{"compound": "NaCdPTe4", "space_group": "I-4", "method": "LDA", "conventional cell volume (Z = 2) [Å³]": 476.6, "volume per atom [Å³]": 34.05}
{"compound": "Tl₂ThI₂Br₄", "space_group": "C2/m", "method": "r²SCAN+rVV10", "conventional cell volume [Å³]": 684.4, "number of formula units Z": 2, "volume per atom [Å³]": 38.02}
{"compound": "defect chalcopyrite zinc gallium telluride", "method": "r2SCAN", "conventional cell volume [Å³]": 430.3, "number of formula units Z": 2, "volume per atom [Å³]": 30.74}
{"compound": "Mn₄(C₂O₄)(PO₄)₂·2H₂O", "space_group": "P2₁/c", "method": "r²SCAN+U+rVV10", "conventional cell volume (Z = 2) [Å³]": 594.4}
{"compound": "Zn₃SbTe₂", "space_group": "Cmc2₁", "method": "r2SCAN", "conventional cell volume [Å³]": 679.2, "number of atoms in the cell": 24}
{"compound": "SrCdCu2As2", "space_group": "P-3m1", "method": "PET-MAD-S 1.6 (machine-learned potential)", "conventional cell volume [Å³]": 118.4, "number of atoms in the cell": 6}
{"compound": "MoIrSi", "space_group": "Pnma", "method": "r2SCAN", "conventional cell volume [Å³]": 170.0, "number of atoms in the cell": 12}
{"compound": "Rb₄Au₇Sn₂", "space_group": "R3̄m", "method": "PBE", "conventional cell volume (hexagonal axes, Z = 3) [Å³]": 1237, "volume per atom [Å³]": 31.73}
{"compound": "La₃YS₄", "space_group": "Cmmm", "method": "LDA", "conventional cell volume (Z = 2) [Å³]": 367.6}
{"compound": "La3Au3Sb2AsH3", "space_group": "R3", "method": "SCAN", "conventional cell volume (hexagonal axes) [Å³]": 712.0, "number of atoms in the cell": 36, "volume per atom [Å³]": 19.78}
{"compound": "VCrPt₆", "space_group": "P4/mmm", "method": "r2SCAN", "conventional cell volume [Å³]": 118.1, "number of atoms in the cell": 8}
{"compound": "YRu2B2", "space_group": "Fddd", "method": "r2SCAN", "conventional cell volume (40 atoms) [Å³]": 570.4, "volume per atom [Å³]": 14.26}